Computed values

formula; method; volume of the unit cell (8 atoms) [Å³]
2H delafossite silver cobalt oxide; r²SCAN+rVV10; 86.00